DFT results

Within HSE06 + SOC, the junction between In<sub>0.1875</sub>Al<sub>0.8125</sub>Sb and GaSb, coherently strained to (001)-oriented In<sub>0.1875</sub>Al<sub>0.8125</sub>Sb is found to have a conduction-band offset (GaSb minus In<sub>0.1875</sub>Al<sub>0.8125</sub>Sb) of -0.714 eV, a valence-band offset (In<sub>0.1875</sub>Al<sub>0.8125</sub>Sb minus GaSb) of -0.463 eV, a computed band gap E<sub>g</sub> of In<sub>0.1875</sub>Al<sub>0.8125</sub>Sb of 1.482 eV and a computed band gap E<sub>g</sub> of GaSb of 0.305 eV.

Within r²SCAN, MgZn2Al2 in I4/mmm is found to have a modulus of rigidity of 32.3 GPa, an elastic modulus (E) of 84.5 GPa, a Poisson's ratio σ of 0.31, a theoretical density of 3.96 g/cm³, a modulus of hydrostatic compression of 72.5 GPa and an A<sub>U</sub> of 1.3.